Calculated properties

Task: estimate the r2SCAN, by a search for non-collinear orders result for hexagonal Mn3Ge (P63/mmc).
Answer: total magnetization from a noncollinear calculation 0.00 μB per formula unit